Computed values

According to a search for hops corrected in HSE06 (with a learned potential, which alone relaxed some or all structures), tetragonal Sr$_2$NiWO$_6$ (ion: Cu, by: interstitial, directions: 1) has a HSE06-calculated migration energy E$_m$ of Cu_i along the easiest route of 0.623 eV.